Calculated properties

| crystal | space group | system | method | remark | result |
|---|---|---|---|---|---|
| CuPN2 | I-42d | Cu vacancy, in equilibrium with the phases into which the crystal would decompose | r²SCAN with HSE06 band edges | further charges may be stable | formation energy with Fermi level at valence band top (charge 0) 0.41 eV; formation energy with Fermi level at valence band top (charge -1) 0.96 eV |
| Na3 O3 Sb1 | I4̄3m | H in an interstitial position (Hᵢ), in the growth that favours it most | r²SCAN with HSE06 band edges | - | formation energy with Fermi level at valence band top (charge +1) -0.50 eV; formation energy with Fermi level at valence band top (charge 0) 1.70 eV; formation energy with Fermi level at valence band top (charge -1) 4.00 eV |
| C20H14N2O2 | P-1 | F on O's site, site 2i at 0.41 0.47 0.73, in equilibrium with the phases into which the crystal would decompose | r²SCAN+rVV10 with HSE06 band edges | further charges may be stable | formation energy with Fermi level at valence band top (charge 0) 1.89 eV |
| MgCd2ZnO4 | Imma | Mg vacancy, in the growth that favours it most | r²SCAN with HSE06 band edges | - | formation energy with Fermi level at valence band top (charge +2) 3.39 eV; formation energy with Fermi level at valence band top (charge -1) 4.41 eV; formation energy with Fermi level at valence band top (charge -2) 4.76 eV |
| Ca2 Se3 Sr1 | P3̄m1 | H in an interstitial position (Hᵢ), in the growth that favours it most | r²SCAN+rVV10 with HSE06 band edges | - | formation energy with Fermi level at valence band top (charge +1) 0.60 eV; formation energy with Fermi level at valence band top (charge 0) 2.54 eV; formation energy with Fermi level at valence band top (charge -1) 3.72 eV |
| La1 P6 Si2 | Cmc2₁ | H in an interstitial position (Hᵢ), in the growth that favours it most | r²SCAN with HSE06 band edges | - | formation energy with Fermi level at valence band top (charge +1) 0.45 eV; formation energy with Fermi level at valence band top (charge -1) 2.42 eV |
| Sc1 Si1 Te3 | P3̄1m | Br at the Te position (Br_Te), in the growth that favours it most | r²SCAN+rVV10 with HSE06 band edges | - | formation energy with Fermi level at valence band top (charge +1) 0.28 eV; formation energy with Fermi level at valence band top (charge -1) 2.33 eV |
| Al2 Ca1 O6 Si1 | Cc | Si vacancy (V_Si), in the growth that favours it most | r²SCAN with HSE06 band edges | further charges may be stable | formation energy with Fermi level at valence band top (charge +2) 2.71 eV; formation energy with Fermi level at valence band top (charge +1) 3.30 eV; formation energy with Fermi level at valence band top (charge 0) 5.08 eV; formation energy with Fermi level at valence band top (charge -1) 7.32 eV; formation energy with Fermi level at valence band top (charge -2) 9.96 eV; formation energy with Fermi level at valence band top (charge -3) 12.97 eV |
| As1 Nb1 O5 | P4/n | Mo at the As position (Mo_As), in the growth that favours it most | r²SCAN with HSE06 band edges | further charges may be stable | formation energy with Fermi level at valence band top (charge +1) -2.77 eV; formation energy with Fermi level at valence band top (charge 0) 1.16 eV |
| Ag1 Cu2 P1 S4 | I4̄2m | Cl at the S position (Cl_S), in the growth that favours it most | r²SCAN with HSE06 band edges | - | formation energy with Fermi level at valence band top (charge +1) 0.27 eV; formation energy with Fermi level at valence band top (charge 0) 1.36 eV; formation energy with Fermi level at valence band top (charge -1) 2.66 eV |
| scheelite-type RbIO₄ | - | Ca at the Rb position (Ca_Rb), in equilibrium with the phases into which the crystal would decompose | r²SCAN with HSE06 band edges | further charges may be stable | formation energy with Fermi level at valence band top (charge +1) -2.10 eV |
| Al2GeO4F2 | Pnma | N on O's site, site 4c at 0.25 0.25 0.96, in the growth that favours it most | r²SCAN with HSE06 band edges | further charges may be stable | formation energy with Fermi level at valence band top (charge 0) 2.87 eV; formation energy with Fermi level at valence band top (charge -1) 6.23 eV |
| β-Ga₂O₃ | C2/m | Ag in an interstitial position (Agᵢ), in the growth that favours it most | r²SCAN with HSE06 band edges | - | formation energy with Fermi level at valence band top (charge +1) 1.68 eV; formation energy with Fermi level at valence band top (charge 0) 5.83 eV |
| Sr2ScTaO6 | P21/c | La on Sr's site, in the growth that favours it most | r²SCAN with HSE06 band edges | further charges may be stable | formation energy with Fermi level at valence band top (charge +1) -4.25 eV |
| Ruddlesden–Popper Nd₂Ti₂O₅S₂ | - | Nd on the Ti site (Nd_Ti), in the growth that favours it most | r²SCAN with HSE06 band edges | - | formation energy with Fermi level at valence band top (charge 0) 2.42 eV; formation energy with Fermi level at valence band top (charge -1) 2.43 eV |
| Au1 K2 P1 | Cmcm | O at the P position (O_P), in the growth that favours it most | r²SCAN+rVV10 with HSE06 band edges | - | formation energy with Fermi level at valence band top (charge +1) 1.63 eV |
| epsilon-Bi2O3 | Pccn | C on O's site, site 8e at 0.13 0.06 0.83, in the growth that favours it most | r²SCAN with HSE06 band edges | further charges may be stable | formation energy with Fermi level at valence band top (charge +4) -4.69 eV; formation energy with Fermi level at valence band top (charge +3) -2.19 eV; formation energy with Fermi level at valence band top (charge +1) 2.55 eV; formation energy with Fermi level at valence band top (charge 0) 5.20 eV; formation energy with Fermi level at valence band top (charge -1) 7.48 eV |
| Cu3 Nb1 S2 Se2 | Cmm2 | Nb on the Cu site (Nb_Cu), site 2a at 0 0 0, in the growth that favours it most | r²SCAN with HSE06 band edges | - | formation energy with Fermi level at valence band top (charge +2) 1.94 eV; formation energy with Fermi level at valence band top (charge +1) 2.15 eV; formation energy with Fermi level at valence band top (charge 0) 3.26 eV; formation energy with Fermi level at valence band top (charge -1) 5.21 eV; formation energy with Fermi level at valence band top (charge -2) 8.05 eV |
| Sb2 Sr1 Zn2 | P3̄m1 | Li at the Sr position (Li_Sr), in the growth that favours it most | r²SCAN+rVV10 with HSE06 band edges | - | formation energy with Fermi level at valence band top (charge 0) 0.36 eV; formation energy with Fermi level at valence band top (charge -1) 0.38 eV |
| Ag3 Ge3 P6 Sn2 | I4̄3m | H in an interstitial position (Hᵢ), in the growth that favours it most | r²SCAN with HSE06 band edges | - | formation energy with Fermi level at valence band top (charge +1) 1.49 eV; formation energy with Fermi level at valence band top (charge -1) 2.09 eV |
| anti-K2NiF4-type Ca₄Bi₂O | - | Ca vacancy (V_Ca), site 4c at 0 0.5 0, in the growth that favours it most | r²SCAN+rVV10 with HSE06 band edges | - | formation energy with Fermi level at valence band top (charge 0) 1.70 eV; formation energy with Fermi level at valence band top (charge -1) 1.70 eV; formation energy with Fermi level at valence band top (charge -2) 1.74 eV |
| DyOF | R-3m | F vacancy, in the growth that favours it most | r²SCAN with HSE06 band edges | further charges may be stable | formation energy with Fermi level at valence band top (charge +1) -4.58 eV; formation energy with Fermi level at valence band top (charge -1) 6.18 eV |
| Cu2 Hg1 Sn1 Te4 | I4̄2m | Cu on the Hg site (Cu_Hg), in the growth that favours it most | r²SCAN+rVV10 with HSE06 band edges | - | formation energy with Fermi level at valence band top (charge 0) 0.37 eV; formation energy with Fermi level at valence band top (charge -1) 0.39 eV |
| La₂Zr₂O₇ pyrochlore | - | Mg at the La position (Mg_La), in the growth that favours it most | r²SCAN with HSE06 band edges | further charges may be stable | formation energy with Fermi level at valence band top (charge +1) 1.79 eV; formation energy with Fermi level at valence band top (charge 0) 2.49 eV; formation energy with Fermi level at valence band top (charge -1) 3.31 eV |
| Cd1 F6 Pd1 | R3̄ | interstitial Cd (Cdᵢ), in the growth that favours it most | r²SCAN with HSE06 band edges | further charges may be stable | formation energy with Fermi level at valence band top (charge +2) -2.84 eV; formation energy with Fermi level at valence band top (charge +1) -0.43 eV; formation energy with Fermi level at valence band top (charge 0) 3.30 eV |
| Cs2RbInP2 | Ibam | Rb on In's site, in the growth that favours it most | r²SCAN+rVV10 with HSE06 band edges | further charges may be stable | formation energy with Fermi level at valence band top (charge +2) 2.03 eV; formation energy with Fermi level at valence band top (charge +1) 2.10 eV; formation energy with Fermi level at valence band top (charge 0) 2.56 eV; formation energy with Fermi level at valence band top (charge -1) 2.94 eV; formation energy with Fermi level at valence band top (charge -2) 3.92 eV |
| leiteite ZnAs₂O₄ | - | Ge at the As position (Ge_As), site 4e at 0.01 0.73 0.09, in the growth that favours it most | r²SCAN+rVV10 with HSE06 band edges | - | formation energy with Fermi level at valence band top (charge +1) -0.01 eV; formation energy with Fermi level at valence band top (charge 0) 2.01 eV; formation energy with Fermi level at valence band top (charge -1) 4.06 eV |
| kyanite-type Al2GeO5 | P-1 | Mg on Al's site, site 2i at 0.45 0.71 0.7, in the growth that favours it most | r²SCAN with HSE06 band edges | further charges may be stable | formation energy with Fermi level at valence band top (charge 0) 1.94 eV; formation energy with Fermi level at valence band top (charge -1) 3.25 eV |
| Zn4P6N12S | I-43m | Zn vacancy, in equilibrium with the phases into which the crystal would decompose | r²SCAN with HSE06 band edges | - | formation energy with Fermi level at valence band top (charge +4) 1.47 eV; formation energy with Fermi level at valence band top (charge +3) 1.64 eV; formation energy with Fermi level at valence band top (charge +2) 2.36 eV; formation energy with Fermi level at valence band top (charge -1) 5.67 eV; formation energy with Fermi level at valence band top (charge -2) 7.62 eV |
| Cd1 S1 Te4 Zn4 | Imm2 | Cd vacancy (V_Cd), in the growth that favours it most | r²SCAN+rVV10 with HSE06 band edges | further charges may be stable | formation energy with Fermi level at valence band top (charge +2) 2.31 eV; formation energy with Fermi level at valence band top (charge -1) 1.99 eV; formation energy with Fermi level at valence band top (charge -2) 2.70 eV |
| alpha-GeTe | R3m | C in an interstitial position (Cᵢ), in the growth that favours it most | r²SCAN+rVV10 with HSE06 band edges | - | formation energy with Fermi level at valence band top (charge 0) 3.71 eV; formation energy with Fermi level at valence band top (charge -1) 3.71 eV; formation energy with Fermi level at valence band top (charge -2) 3.72 eV |
| Ca1 P2 Sr1 | P6̄2m | N at the P position (N_P), site 4h at 1/3 2/3 0.31, in the growth that favours it most | r²SCAN+rVV10 with HSE06 band edges | further charges may be stable | formation energy with Fermi level at valence band top (charge +2) 2.48 eV; formation energy with Fermi level at valence band top (charge +1) 1.77 eV; formation energy with Fermi level at valence band top (charge 0) 2.06 eV |